DFT results

At the r²SCAN level, Sn2Zn3Rb2S8 (Cccm, orthorhombic) shows a net magnetisation per formula unit of 0.00 μB. According to r2SCAN+U, VMgNaO4 (Pnma, orthorhombic) has a net magnetisation per formula unit of 0.00 μB.